Computed values

the Bethe-Salpeter equation (on r2SCAN's bands, from G0W0's gap) run on K2BeCl4 (space group I-42m), gap: G0W0 finished: theoretical E_opt (lowest bright exciton, QP gap from G0W0) = 7.89 eV